DFT results

- Co₂Ir₃ (space group Cmmm, No. 65): PBEsol+DMFT γ_el 27.475 mJ/(mol K²)
- cobalt carbodiimide (CoCN2) (space group P6₃/mmc, No. 194), -1% biaxial strain in the (0001) plane: PBEsol+DMFT γ_el 5.152 mJ/(mol K²)